First-principles data

GaSb4F13 (I-4) by r²SCAN -> hole mass (in the ab plane) 18 m_e, hole mass (along c) 20 m_e
CaAl2Bi2 (R-3m) by optB88-vdW (remark: doubtful: it includes the strain energy of another functional's geometry) -> energy of formation -0.35 eV/atom
Zr4FeCu3 (P4/mmm) by r²SCAN -> bulk modulus 123 GPa
non-crystalline La0.53Te0.47O1.73 by r2SCAN+rVV10 (remark: a learned potential made the glass; this method failed its lab check; its conductivities tend to be low) -> Allen-Feldman thermal conductivity (600 K) 0.591 W/(m K)
Li2CrZrS4 (P2/m) by r²SCAN -> magnetisation 0.30 T, spin polarisation at Fermi level 50 %
Na2NpI6 (R-3) by r2SCAN+rVV10 -> net moment 0.00 μB/atom
YRh3Al2 (P6/mmm) by PET-OMat-S (machine-learned potential) -> lowest optical phonon at the zone centre (negative if imaginary) 15.97 cm⁻¹
La4Sb3O4 (Amm2) by r²SCAN -> width of hyperbolic range 1.14 eV, mean interband ε2 from 800 to 2500 nm 12
Mn4P3 (C2/m), at p = 9 GPa by HSE -> computed band gap 0.00 eV
HfTi2Ir3 (P4/mmm) by r²SCAN -> plasma frequency 3.99 eV, rms Fermi velocity 3.81 ×10⁵ m/s, resistivity times mean free path 13.0 ×10⁻¹⁶ Ω m², lowest plasma frequency 2.87 eV, highest plasma frequency 4.45 eV, resistivity times mean free path along best axis 10.8 ×10⁻¹⁶ Ω m²
monoclinic AlNbO4, Ti-on-Nb substitution by HSE -> transition level above valence band (+1/0) 0.07 eV, transition level below conduction band (+1/0) 4.60 eV, transition level above valence band (0/-1) 1.47 eV, transition level below conduction band (0/-1) 3.20 eV
PbAl3(BO3)4 (R32) by HSE -> computed band gap 0.00 eV
NbVO4 (C2/m) by r2SCAN+U -> volume 12.8 Å³/atom
Na3DyCl6 (P21/c) by r2SCAN+rVV10 -> elastic constant (C11) 34.9 GPa, elastic constant (C12) 19.7 GPa, elastic constant (C13) 14.5 GPa, elastic constant (C22) 53.4 GPa, elastic constant (C23) 16.3 GPa, elastic constant (C33) 41.4 GPa
MoNi6Sb (Pmm2) by r²SCAN -> computed band gap 0.00 eV
K2CrNp2S6 (C2/m) by r2SCAN+rVV10 -> field gradient Vzz (K) -2.28 ×10²¹ V/m², field gradient's asymmetry (K) 0.17, quadrupole coupling size (K) 3.33 MHz, highest NQR line (K) 1.67 MHz, field gradient Vzz (Cr) -1.02 ×10²¹ V/m², field gradient's asymmetry (Cr) 0.63
Ba3Hf2S7 (I4/mmm) by r2SCAN + SOC (remark: The undoped crystal's own electrons and holes change the coefficient by 10 μV/K or more up to 10¹⁸ per cm³ at 900 K, and the second set's often at heavier doping and lower temperature too. Those values hang on the gap, and on giving electrons and holes the same relaxation time. r2SCAN usually makes a gap too narrow. HSE06 gives these bands a gap of 1.49 eV) -> undoped Seebeck coefficient with scattering by density of states (600 K) -874 μV/K, undoped Seebeck coefficient with scattering by density of states (900 K) -602 μV/K
HfAuAl (P-6m2) by r²SCAN -> nearest neighbours (Au–Al) 2.55 Å, nearest neighbours (Hf–Au) 3.01 Å
IrIn (C2/m) by r²SCAN -> permittivity at 633 nm (ε1) -1.6, permittivity at 633 nm (ε2) 19
Pd13B2 (P-1), (103) surface, ending in Pd13B2 over Pd13B2 by r²SCAN -> surface energy 1.59 J/m2
Na4ThSe4 (C2/m) by r2SCAN+rVV10 -> mean electron mass 1.30 m_e
MgCu3P2 (C2/m) by r²SCAN -> field gradient Vzz (Mg) 0.60 ×10²¹ V/m², field gradient's asymmetry (Mg) 0.11, quadrupole coupling size (Mg) 2.90 MHz, highest NQR line (Mg) 0.868 MHz
CuPdSbS3 (P212121) by HSE -> computed least direct gap 1.34 eV, computed band gap with spin-orbit coupling 1.31 eV
VP2O7 (P21) by r2SCAN+U -> vibrational free energy (50 K) 98 meV/atom, vibrational free energy (100 K) 97 meV/atom, vibrational free energy (200 K) 91 meV/atom, vibrational free energy (298 K) 79 meV/atom, vibrational free energy (600 K) 12 meV/atom, vibrational free energy (1000 K) -126 meV/atom
NbV2C (Cmcm) by r²SCAN -> bulk modulus 256 GPa
Zr6CrSb2 (P-62m) by r²SCAN (remark: With all its spins parallel, the crystal lies 0.56 meV per spin above this order in r2SCAN, which is far less than in the model. So its spins don't follow the model, and none of these values can be relied on) -> mean spins with what they induce (Cr) 2.48 μB
Y3RuBi (P21/m) by r2SCAN+rVV10 -> volume 27.1 Å³/atom
Cs2PbCl3F (Immm) by r2SCAN+rVV10 -> computed least direct gap with spin-orbit coupling 2.35 eV
BaAl4Te7 (Pc) by r2SCAN+rVV10 -> electron density of states mass 0.53 m_e, effective density of conduction states at 300 K 9.7e+18 per cm³, distance to the next conduction band 0.18 eV, hole mass 1.5 m_e, hole density of states mass 1.9 m_e, effective density of valence states at 300 K 6.6e+19 per cm³
Hf5Sn2C3 (R-3m) by r²SCAN -> interband ε2 (0.5 eV) 35, interband ε2 (0.75 eV) 29, interband ε2 (1 eV) 23, interband ε2 (1.25 eV) 22, interband ε2 (1.5 eV) 19, interband ε2 (2 eV) 17
Ba3MoO6 (P21/c) by r²SCAN -> field gradient Vzz (Mo) 1.63 ×10²¹ V/m², field gradient's asymmetry (Mo) 0.82, quadrupole coupling size (Mo) 0.865 MHz, highest NQR line (Mo) 0.236 MHz
non-crystalline ZnSnOx (Zn:Sn = 78:22) by r2SCAN with HSE06's shift (remark: a learned potential made the glass) -> refractive index at 633 nm 2.091